| formula | symmetry | theory | calculated bandgap energy [eV] |
|---|---|---|---|
| MnLiSb | #129 | HSE06 | 1.01 |